Within DFT-r2SCAN, BaCa2Ti2O7 (space group I4/mmm) is found to have a total IR intensity of 20129 km/mol and a wavenumber of the highest-lying longitudinal polar phonon of 773 cm^-1.